Computed values

Formula	Space group	Case	Method	Result	measured
Sc-Cu-Ga compound Sc₂Cu₃Ga₅	Cmc2₁, no. 36	-	DFT-r2SCAN	ΔE_hull 23 meV atom⁻¹; crystal binding energy relative to isolated atoms 3.82 eV/atom; DOS(EF) 0.36 per eV per atom; γ_band 8.5 mJ/(mol K²); ρ_calc 6.69 g/cc	-
cubic perovskite BaNbO3	Pm-3m	-	PBEsol+DMFT	γ 4.540 mJ/(mol K²)	-
Y-Pd-Ga compound Y₂Pd₄Ga₅	Fmmm, no. 69	-	DFT-r2SCAN	ΔE_hull 34 meV atom⁻¹; crystal binding energy relative to isolated atoms 4.32 eV/atom; DOS(EF) 0.27 per eV per atom; γ_band 7.0 mJ/(mol K²); ρ_calc 7.95 g/cc	-
NdMnO3	Pnma	-	r²SCAN+U	heat capacity at constant volume (50 K) 14.0 J/(mol K); heat capacity at constant volume (100 K) 40.0 J/(mol K); heat capacity at constant volume (200 K) 80.5 J/(mol K); heat capacity at constant volume (298 K) 100.0 J/(mol K); heat capacity at constant volume (600 K) 117.5 J/(mol K); heat capacity at constant volume (1000 K) 122.0 J/(mol K)	-
Ti-Pd-Bi compound TiPd₆Bi	P4/mmm, no. 123	-	DFT-r2SCAN	ΔE_hull 18 meV atom⁻¹; crystal binding energy relative to isolated atoms 4.38 eV/atom; DOS(EF) 0.48 per eV per atom; γ_band 8.96 mJ/(mol K²); ρ_calc 11.61 g/cc; formation energy with SOC -0.413 eV/atom	-
Cs-Hg compound CsHg	P-1, no. 2	-	DFT-r2SCAN	ΔE_hull 0.0 meV atom⁻¹; crystal binding energy relative to isolated atoms 0.83 eV/atom; DOS(EF) 0.73 per eV per atom; γ_band 3.42 mJ/(mol K²); ρ_calc 5.67 g/cc; formation energy with SOC -0.270 eV/atom	density = 5.91 g/cm³ (KHg type, triclinic)
YInP₂O₈	I-4m2, no. 119	-	DFT-PBEsol	S_298.15 197.5 J/(mol K); n_avg (long-wavelength limit, mean over directions) 1.857; double refraction (ne − no) 0.095	-
CoGaGe	P4/nmm	-2.4% biaxial strain in the (001) plane	PBEsol+DMFT	γ 4.599 mJ/(mol K²)	-